DFT results

1. YZr2Te3 (Pmmn): r2SCAN+rVV10 largest atomic moment 0.35 μB, magnetisation 0.00 T, size of the spin polarisation at Fermi level 0.00 %, lead of parallel spins over the best other order -12 meV per magnetic atom
2. AgNiCoF6 (C2/c): r2SCAN+U shifted to the HSE06 gap calculated onset above band gap 0.00 eV, onset of direct absorption at 10 per μm 1.79 eV, direct absorption at 589 nm 26 per μm, efficiency of an ideal solar cell 0.5 μm thick by direct absorption 27.0 %
3. ScAl2N3 (I-4m2): PBEsol bulk modulus 179 GPa
4. Na2HfS3 (C2/m): r2SCAN energy above hull 0.0 meV/atom, cohesive energy 4.62 eV/atom, density 4.28 g/cm³, formation energy with spin-orbit coupling -1.719 eV/atom
5. WSi2N4 on Bi2Se3: r2SCAN+rVV10 with HSE06 band edges (remark: unreliable, as it has next to no gap; this method failed a lab check: barrier for holes) hole barrier from the lower sheet into the upper -0.626 eV
6. Sb-for-Ge/Si substitution at the C49-phase TiSi2(010)/Si0.5Ge0.5(001) interface, impurity sheet density 1.62×10¹⁴ cm⁻²: r2SCAN (remark: a lone dopant may differ; an idealized interface; this method failed its lab check) energy relative to the main interface site (in place of Si, in the interior of Si0.5Ge0.5) 1.30 eV, energy relative to the main interface site (in place of Ge, in the interior of Si0.5Ge0.5) 1.26 eV, energy relative to the main interface site (in place of Si, in the sixth atomic layer of Si0.5Ge0.5) 1.10 eV, energy relative to the main interface site (in place of Si, in the third atomic layer of Si0.5Ge0.5) 0.72 eV, energy relative to the main interface site (in place of Si, in the first atomic layer of Si0.5Ge0.5) 0.22 eV, energy relative to the main interface site (in place of Si, in the first atomic layer of C49-TiSi2) 0.00 eV
7. crystalline Ta on amorphous Al2O3 with 4.5 O/nm² between them: r2SCAN (remark: a learned potential made the glass) work function of the parted electrode 4.690 eV, unrelaxed work of separation 2.366 J/m²
8. Rh2PtInB (P4/mmm): r2SCAN bulk modulus 211 GPa
9. FeIn2Te3Se (P1): r2SCAN+rVV10 volume 31.8 Å³/atom
10. cubic nickel disilicide (110) deposited on hexagonal aluminum nitride (11-20): r2SCAN+rVV10 with HSE06 band edges (remark: this method failed a lab check: a barrier's change between two metals on one substrate) electron barrier 1.94 eV, hole barrier 3.70 eV
11. Tl2ThBr6 (P21/c): r2SCAN+rVV10 electrons per atom (filled shells, Tl 6s) 2.0, band centre from the valence band top (filled shells, Tl 6s) -3.08 eV, electrons per atom (filled shells, Tl 6p) 0.8, electrons per atom (filled shells, Th 6d) 2.1, electrons per atom (filled shells, Th 5f) 0.6, band centre from the valence band top (filled shells, Th 5f) -1.00 eV
12. CdGa4As4S (R3m), H at an interstitial site (H_i): r2SCAN with HSE06 band edges transition level above valence band (+1/-1) 0.90 eV, transition level below conduction band (+1/-1) 0.34 eV
13. SrInAlS4 (Cmcm): r2SCAN and r2SCAN+rVV10 static dielectric constant 9.3
14. NbVPt2 (Cmmm): r2SCAN (remark: The state that began with all its spins parallel has lost its moments, and lies 70 meV per spin above this order in r2SCAN, which is far less than parallel spins do in the model. So its spins don't follow the model, and none of these values can be relied on) Neel temperature 321 K, mean field temperature 718 K, Curie Weiss temperature -597 K, magnon bandwidth 313 meV, fastest magnon speed 110 km/s
15. Se substituting for As at the In0.5Al0.5As/In0.5Ga0.5As(001) heterointerface, impurity sheet density 1.44×10¹⁴ cm⁻²: HSE06 energy relative to the main interface site (in place of As, in the interior of In0.5Ga0.5As) -0.06 eV, energy relative to the main interface site (in place of As, in the third atomic layer of In0.5Ga0.5As) 0.00 eV, energy relative to the main interface site (in place of As, in the first atomic layer of In0.5Ga0.5As) 0.02 eV, energy relative to the main interface site (in place of As, in the interior of In0.5Al0.5As) 0.11 eV
16. SmAuAs2 (Cmce): r2SCAN states at Fermi level with spin-orbit coupling 0.15 per eV per atom
17. Sn4Si3C (P3m1): PET-OMAD-S (machine-learned potential) lowest optical phonon at the zone centre (negative if imaginary) 34.41 cm⁻¹
18. Sr3Ag3Al (C2/m): r2SCAN plasma frequency 2.72 eV, rms Fermi velocity 3.56 ×10⁵ m/s, resistivity times mean free path 26.5 ×10⁻¹⁶ Ω m², lowest plasma frequency 1.99 eV, highest plasma frequency 3.04 eV, resistivity times mean free path along best axis 21.8 ×10⁻¹⁶ Ω m²
19. Ti0.82La0.18O1.91 glass: r2SCAN+rVV10 (remark: a learned potential made the glass; this method failed its lab check; its conductivities tend to be low) Allen-Feldman thermal conductivity at 300 K 1.05 W/(m K), thermal diffusivity at 300 K 0.406 mm²/s
20. FeCoSi (P-62m): r2SCAN interband ε2 (3 eV) 15, interband ε2 (5 eV) 8.6
21. Hf2WAl3 (R-3m): SevenNet-l3i5 (machine-learned potential) lowest optical phonon at the zone centre (negative if imaginary) 67.79 cm⁻¹
22. LiMoN2 (P63/mmc): r2SCAN bulk modulus 171 GPa
23. SrIn4Ga3 (P4/mmm): r2SCAN field gradient Vzz (Sr) 0.14 ×10²¹ V/m², field gradient's asymmetry (Sr) 0.00, quadrupole coupling size (Sr) 1.03 MHz, highest NQR line (Sr) 0.172 MHz, field gradient Vzz (In) -5.71 ×10²¹ V/m², field gradient's asymmetry (In) 0.18
24. CuNiCoS4 (Imma): r2SCAN interband ε2 (3 eV) 11, interband ε2 (5 eV) 5.2
25. Hg2WO4 (C2/c), temperature: 300: r2SCAN+U+rVV10 lattice thermal conductivity along c at 300 K by the Boltzmann equation in r2SCAN+U 2.61 W/(m K)
26. Y2CoNi3Ge4 (P-4m2): r2SCAN shear modulus 62.9 GPa, Young's modulus 163 GPa, Poisson ratio 0.29, density 7.41 g/cm³, hydrostatic bulk modulus 130 GPa, universal anisotropy index 0.29
27. SrZnSb (C2/m): r2SCAN and r2SCAN+rVV10 electronic permittivity 12.7, ionic permittivity 6.52, refractive index 3.56, birefringence 0.688, reflectance below the gap 0.315, electronic polarisability 16.6 Å³ per formula unit
28. MgFe2F6 (Pnnm): r2SCAN+U shifted to the HSE06 gap refractive index at 589 nm (along a) 1.46, refractive index at 589 nm (along b) 1.49, refractive index at 589 nm (along c) 1.48
29. BaSrS2 (P4/mmm), (110) surface: r2SCAN surface ionization energy 4.43 eV
30. Ti4TaRu3Al2 (P4mm), (110)-oriented surface, 6.4 Å thick film: HSE06 density of states within about 0.2 eV of the Fermi level 0.471 states/eV per atom
31. BiMg2InN4 (Pmn21): HSE06 lattice thermal conductivity in its best direction at 300 K by the Boltzmann equation in HSE06 58.68 W/(m K)
32. Ba4SiP (P4/mmm): LDA (remark: without LO-TO splitting) highest zone-center phonon frequency 228 cm-1